Crystal	Space group	Theory	Result
RuAl2	Fm-3m	PBEsol	unit cell volume 196.4 Å³; number of atoms in the cell 12
PdPt3	Pm-3m	PBEsol	unit cell volume 59.70 Å³; number of formula units Z 1
Ho3CuSnS7	P63	HSE06	unit cell volume (Z = 2) 504.2 Å³
NbW2CN2	P-6m2	PBE	unit cell volume 63.42 Å³; number of formula units Z 1
Pb4Bi3	R-3	r²SCAN+rVV10	unit cell volume (hexagonal axes, 42 atoms) 1331 Å³
Ti6NbMoC4	R3m	LDA	unit cell volume (hexagonal axes) 450.5 Å³; number of formula units Z 3; volume per atom 12.51 Å³
Bi2AsN	P4/mmm	PET-OMat-S (machine-learned potential)	unit cell volume 90.59 Å³; number of atoms in the cell 4; volume per atom 22.65 Å³
NbMoSSe3	P3m1	optB88-vdW	unit cell volume (12 atoms) 257.8 Å³
ZnHgSSe	P3m1	Stillinger-Weber (force field)	unit cell volume 96.06 Å³; number of formula units Z 1; volume per atom 24.01 Å³
NaAlGe	P4/nmm	PBE	unit cell volume (Z = 2) 130.3 Å³
CdP2	I4122	SOGGA	unit cell volume (Z = 4) 256.0 Å³
AlB2N3	Cm	PET-OMAD-S (machine-learned potential)	unit cell volume 103.8 Å³; number of atoms in the cell 12
Sn3AsTe2	I4/mmm	MACE-MPA-0 (machine-learned potential)	unit cell volume (Z = 2) 357.5 Å³
NaSbP2Se6	P21	r²SCAN+rVV10	unit cell volume (20 atoms) 510.6 Å³
In2Ga3N3Bi2	R3m	PBEsol	unit cell volume (hexagonal axes, Z = 3) 560.1 Å³
BiSbV2O8	P2	HSE06	unit cell volume 207.7 Å³; number of formula units Z 1
TeSe5	C2	r²SCAN	unit cell volume 363.0 Å³; number of atoms in the cell 12
Nb2SeO6	C2/c	r²SCAN+rVV10	unit cell volume 459.0 Å³; number of formula units Z 4
Rb2ZnF5	P4/mmm	r²SCAN	unit cell volume (Z = 1) 146.8 Å³; volume per atom 18.35 Å³
TlAu(IO3)4	C2	r²SCAN	unit cell volume 599.8 Å³; number of atoms in the cell 36
Mn5Ge	P-3m1	HSE06	unit cell volume (6 atoms) 100.3 Å³
Ca4SiIBr3	P-43m	PBE	unit cell volume (Z = 1) 346.4 Å³
Ba2CaNbO6	C2/m	PBEsol	unit cell volume 300.5 Å³; number of atoms in the cell 20; volume per atom 15.03 Å³
Sr2ZnCd3Sn2Si2	C2	HISS	unit cell volume 488.5 Å³; number of formula units Z 2